W3MoO12 (tungsten molybdenum oxide) (space group #123) was studied in GGA-PBEsol, where its unit-cell volume equals 220.2 Å³ and its number of formula units Z equals 1.
the Ca-Pd compound Ca2Pd3 (space group #71) was studied in r²SCAN, where its unit cell volume equals 209.5 Å³ and its number of formula units Z equals 2.
nickel (Ni) was studied in GGA-PBE, where its unit-cell volume (4 atoms) equals 43.58 Å³.
Within r²SCAN, Sr3Lu2Ag2O5Se2 (space group #139) is found to have a unit-cell volume (Z = 2) of 511.8 Å³.
Ca2ZrSnO6 (calcium zirconium tin oxide) (space group #123) was studied in rigid-ion Morse (force field), where its volume of the unit cell equals 135.3 Å³ and its number of formula units Z equals 1.
ordered MoSe0.25Te1.75 (space group #156) was studied in rev-vdW-DF2, where its volume of the conventional unit cell (12 atoms) equals 299.7 Å³.
AlB2-type zirconium diboride (space group #191) was studied in LDA, where its unit cell volume equals 29.63 Å³ and its number of atoms in the cell equals 3.
Within r²SCAN, Cr5C2Se (space group P1) is found to have a cell volume (48 atoms) of 596.2 Å³.
ordered Sn0.25Ge0.75Te (space group #160) was studied in HSE, where its volume of the conventional unit cell (hexagonal axes, 24 atoms) equals 701.2 Å³.
Within GGA-PBE, TaGeB (space group #63) is found to have a volume of the conventional unit cell of 152.2 Å³ and a number of formula units Z of 4.
SnSb2O7 (space group C2221) was studied in r2SCAN+rVV10, where its conventional cell volume (40 atoms) equals 463.2 Å³.
ZnInGaSe4 (space group I-4) was studied in r2SCAN+D4, where its conventional cell volume equals 354.2 Å³ and its number of formula units Z equals 2.